orthorhombic CaY2Pd (space group #63) / r2SCAN / total spin moment per formula unit 1.30 μB
MnAg7 (space group I4/mmm) / MS-PBEl / total magnetic moment per formula unit 0.00 μB
rhombohedral Ni5O8 (space group #166) / HSE06 / magnetic moment 0.00 μB/formula unit
trigonal KLiNpBr6 (space group #163) / r2SCAN+U / total spin moment per formula unit 3.00 μB
tetragonal Mn5Fe4Ni (space group #123) / WC (remark: another spin order may be lower) / total magnetic moment per formula unit 16.33 μB
orthorhombic LuVBiO (space group #51) / r2SCAN+D3(BJ) / total spin moment 0.00 μB/formula unit
trigonal Y2Sb2B3N3Te6 (space group #143) / rev-vdW-DF2 / total spin moment 0.00 μB/formula unit
cubic sodium magnesium trifluoride / r2SCAN / total spin moment 0.00 μB per formula unit
cubic Ti6PtSb (space group #200) / r2SCAN / net magnetic moment 0.00 μB per formula unit
orthorhombic ScNiAl (space group #62) / r2SCAN / net magnetic moment 0.00 μB per formula unit
Ni2Pd3 (space group P-1) / r2SCAN / net magnetic moment per f.u. 2.82 μB
tetragonal CsMnIrH6 (space group #129) / r2SCAN / net magnetic moment 0.00 μB per formula unit
monoclinic Rh3Pt4Cu2 (space group #12) / r2SCAN / magnetic moment 0.00 μB per formula unit
rhombohedral CsBe2UF8 (space group #155) / r2SCAN+U / total magnetic moment 3.0 μB per formula unit
triclinic K2Tl2Al3F13 (space group #2) / r2SCAN+rVV10 / net magnetic moment 0.00 μB per formula unit
monoclinic NbTiV2O8 (space group #6) / PBE (remark: another spin order may be lower) / net magnetic moment 3.0 μB per formula unit
rhombohedral Ti2Mn3Si (space group #166) / r2SCAN / total magnetic moment 1.16 μB per formula unit
RuRh (space group P-3m1) / r2SCAN / net moment per formula unit 0.00 μB
cubic Rb3CrS4 (space group #217) / PBEsol (remark: another spin order may be lower) / total magnetic moment 1.00 μB/formula unit
monoclinic potassium neodymium tetraphosphate (space group #4) / r2SCAN0 (remark: 4f moments left out) / magnetic moment 0.00 μB per formula unit
orthorhombic CaCu2 (space group #74) / r2SCAN / net moment per formula unit 0.00 μB
orthorhombic Ti2NbSn (space group #40) / r2SCAN / total spin moment per formula unit 1.58 μB
cubic Ca2RuH6 (space group #225) / r2SCANh / magnetic moment 0.00 μB per formula unit
cubic LiEuH3 (space group #221) / r2SCAN+rVV10 / magnetic moment 7.0 μB per formula unit
MnCoNi2 (space group I4/mmm) / r2SCAN / total magnetic moment 6.8 μB/formula unit
tetragonal VNbO4 (space group #115) / SCAN (remark: another spin order may be lower) / magnetic moment 2.00 μB per formula unit
orthorhombic Y6Cu2Ag (space group #71) / r2SCAN / total spin moment per formula unit 0.00 μB
orthorhombic Li5Fe3N4 (space group #65) / r2SCAN / net moment per formula unit 0.00 μB
trigonal LiLaI2 (space group #156) / r2SCAN+rVV10 / net magnetic moment 0.00 μB/formula unit
LiMgGaH6 (space group P2/c) / r2SCAN / net magnetic moment 0.00 μB per formula unit
hexagonal Nb2V2MnC3 (space group #194) / PBE (remark: another spin order may be lower) / net magnetic moment per f.u. 2.90 μB
tetragonal LiAuCl2 (space group #132) / r2SCAN+rVV10 / net magnetic moment 0.00 μB/formula unit